Calculated properties

HSE06 run on CrSi [#221] finished: magnetization M = 1.01 μ_B/atom
r²SCAN with HSE06 band edges run on AgCuCdSiSe4 [I-4], F on Se's site, in the growth that favours it most finished: defect formation energy at the valence band maximum (q = +1) = 0.57 eV, defect formation energy at the valence band maximum (q = 0) = 1.93 eV, defect formation energy at the valence band maximum (q = -1) = 3.63 eV